## BaI2 (barium diiodide) in P4_2/mnm
AFQMC on cohesion (against r2SCAN) results
AFQMC correction to E_coh: 0.04 eV/atom

## LiBF4 in P3121
AFQMC on cohesion (against r2SCAN) results
AFQMC correction to E_coh: -0.02 eV/atom